Computed values

Crystal & Space group & System & Theory & Remark & Result & measured \\
\hline
Rh2Pt5 & C2/m & - & r2SCAN & - & free-carrier plasma frequency 6.54 eV; Fermi velocity vF (rms) 4.49 ×10⁵ m/s; product of resistivity and mean free path 6.07 ×10⁻¹⁶ Ω m²; ħω_p,min 6.14 eV; maximum plasma frequency 6.81 eV; ρλ product along the best axis 5.61 ×10⁻¹⁶ Ω m² & - \\
Sr3HgHf2Zr2O12 & R-3 & - & a fit to the RPA's screening (on r2SCAN's bands) & - & range-separation parameter 1.39 Å⁻¹ & - \\
CaMgZn & Pnma & - & r2SCAN & - & CIE L* 91; a* value -2; b* 7; C* value in CIELAB color space 7 & - \\
CsSbSe2 & P21/c, monoclinic & - & LDA & - & cell parameter a 7.331 Å; unit cell dimension b 9.949 Å; unit cell dimension c 7.341 Å; β angle 102.41 degrees & - \\
TaO2 & I41/a, tetragonal & - & r2SCAN & - & C11 452 GPa; C12 112 GPa; C13 205 GPa; C33 442 GPa; C44 103 GPa; C66 59.7 GPa & - \\
Cd2MgSb6 & F222, orthorhombic & temperature: 300 & r2SCAN+rVV10 & - & lattice thermal conductivity along the c axis at 300 K (BTE, r2SCAN) 1.97 W/mK & - \\
CuLaP2 & Fmm2, orthorhombic & - & r2SCAN & - & reflectivity at 450 nm 43 %; reflectivity at 550 nm 41 %; reflectivity at 633 nm 40 %; reflectivity at 650 nm 41 % & - \\
Ni3Fe2TiP6O24 & R3, rhombohedral & - & r2SCAN+U & - & net magnetic moment μ 0.0 Bohr magnetons per atom & - \\
LuK3Sb2O6 & P-3m1, trigonal & - & r2SCAN & - & formation energy -2.2 eV per atom & - \\
AlY5Te4 & I4/m, tetragonal & - & r2SCAN+rVV10 & - & bare Drude plasma energy 3.45 eV; lowest principal unscreened plasma frequency 3.25 eV; ħω of the lowest plasmon 15.61 eV; solar absorptivity of the opaque material 59 %; luminous transmittance of a 10 nm thick film 46 %; spectral extent of optical hyperbolicity 0.00 eV & - \\
SnInScF6 & P3m1, trigonal & - & r2SCAN+rVV10 & - & scandium electric field gradient (Vzz) 2.89 ×10²¹ V/m²; EFG asymmetry parameter η at the Sc site 0.00; magnitude of CQ(Sc) 15.4 MHz; highest Sc NQR frequency 3.29 MHz; indium electric field gradient (Vzz) -7.44 ×10²¹ V/m²; EFG asymmetry parameter η at the In site 0.00 & - \\
Cu3Li2Ge & R-3m, rhombohedral & - & r2SCAN & - & ρ_calc 5.57 g/cm3; formation energy with respect to competing phases 48 meV per atom; cohesive energy (E_coh) 3.29 eV per atom; D(EF) 0.35 per eV per atom & - \\
PtRb2Cl4F2 & I4/mmm, tetragonal & - & HSE06 & - & calculated band gap 3.2 eV & - \\
CrTl2KCl6 & P21/c, monoclinic & - & r2SCAN+U+rVV10 & - & net magnetic moment μ 0.3 Bohr magnetons per atom & - \\
Ti2ScYGe2 & P4mm, tetragonal & - & r2SCAN & - & NN Ti–Ge separation 2.73 Å; NN Sc–Ge separation 2.89 Å; NN Y–Ge separation 2.93 Å & - \\
P2Te2O9 & Cc, monoclinic & - & r2SCAN & - & vibrational Helmholtz free energy at 50 K 85 meV per atom; vibrational Helmholtz free energy at 100 K 83 meV per atom; vibrational Helmholtz free energy at 200 K 74 meV per atom; vibrational Helmholtz free energy at 298 K 59 meV per atom; vibrational Helmholtz free energy at 600 K -21 meV per atom; vibrational Helmholtz free energy at 1000 K -179 meV per atom & - \\
Rh2NiBa & R-3m, rhombohedral & - & r2SCAN & - & ε2^inter(3 eV) 9.5; ε2^inter(5 eV) 5.3 & - \\
TcFeSr2O6 & I4/m, tetragonal & - & r2SCAN+U & - & NN Tc–O separation 1.94 Å; NN Fe–O separation 2.00 Å; NN Sr–O separation 2.62 Å & - \\
Cu2RuO5 & P4mm & - & GW (G0W0 from r2SCAN) & - & Z factor at the valence band edge 0.65; QP renormalization factor Z_CBM 0.63 & - \\
Zr3TiC2Sn2 & P3m1, trigonal & under uniaxial strain of +2.4% in the [11-20] direction & r2SCAN & - & avg. transverse strain εT -0.558 % & - \\
CaNb2O4(100)/InAs(100) & - & - & r2SCAN+rVV10 & - & ideal work of separation 1.08 J/m²; minimum distance across the interface d_min 2.60 Å; interface dipole barrier -0.288 eV & - \\
Li2SnTeO6 & Pnn2 & at 300 K & r2SCAN & - & κL along a 2.8 W/mK; lattice contribution to the b-axis thermal conductivity 2.8 W/mK; phonon thermal conductivity parallel to c 3.3 W/mK & - \\
Mn3C & Pnma, orthorhombic & - & r2SCAN & - & formation energy 0.0 eV per atom & formation enthalpy -15 kJ/mol (298 K) \\
Pd5AgAs & P4/mmm & - & r2SCAN & - & number of 4d electrons per palladium atom in filled states 9.3; centroid of the occupied Pd 4d PDOS (EF = 0) -2.56 eV; number of 4d electrons per silver atom in filled states 9.8; centroid of the occupied Ag 4d PDOS (EF = 0) -4.12 eV; number of 4s electrons per arsenic atom in filled states 1.6; centroid of the occupied As 4s PDOS (EF = 0) -12.25 eV & - \\
Pd14RhMn & Amm2, orthorhombic & - & r2SCAN & - & number of 3d electrons per manganese atom in filled states 5.4; centroid of the occupied Mn 3d PDOS (EF = 0) -2.74 eV; number of 4d electrons per rhodium atom in filled states 8.2; centroid of the occupied Rh 4d PDOS (EF = 0) -2.42 eV; number of 4d electrons per palladium atom in filled states 9.3; centroid of the occupied Pd 4d PDOS (EF = 0) -2.63 eV & - \\
Hf2TiPd4Sb4 & I-42m & - & r2SCAN & - & number of 5s electrons per antimony atom in filled states 1.6; normalized first moment of the occupied Sb 5s projected density of states about the VBM -9.79 eV; number of 5p electrons per antimony atom in filled states 3.7; normalized first moment of the occupied Sb 5p projected density of states about the VBM -3.10 eV & - \\
PbSr2O4 & Pbam, orthorhombic & - & r2SCAN & - & bulk modulus K 104 GPa & - \\
Co3NbSi2 & P4/mmm, tetragonal & - & SevenNet-0 (machine-learned potential) & - & lowest zone-center optical phonon frequency (negative if imaginary) 69.90 cm⁻¹ & - \\
ε-Bi2O3 & - & free carriers (electrons) & r2SCAN with spin–orbit coupling & - & thermoelectric power at 600 K and a carrier density of 1e+18 cm⁻³ -562 μV K⁻¹; thermoelectric power at 600 K and a carrier density of 1e+19 cm⁻³ -365 μV K⁻¹; thermoelectric power at 600 K and a carrier density of 1e+20 cm⁻³ -185 μV K⁻¹; thermoelectric power at 600 K and a carrier density of 1e+21 cm⁻³ -67 μV K⁻¹ & - \\
GaCdNi & Amm2, orthorhombic & - & PET-OMat-S (machine-learned potential) & without LO-TO splitting & ω_max(Γ) 265 cm⁻¹ & - \\
CsSrP & P4/nmm & - & r2SCAN+rVV10 & - & shear modulus 9.3 GPa; elastic modulus 24.5 GPa; Poisson's ratio (μ) 0.31; ρ_calc 3.65 g/cm3; bulk modulus −V(∂P/∂V) 21.8 GPa; universal anisotropy index A^U 2.0 & - \\
BaSc3(BO3)4 & R32 & - & r2SCAN & - & one-dimensional rms displacement of Ba atoms at 298 K 0.091 Å; one-dimensional rms displacement of Sc atoms at 298 K 0.076 Å; one-dimensional rms displacement of B atoms at 298 K 0.078 Å; one-dimensional rms displacement of O atoms at 298 K 0.095 Å & - \\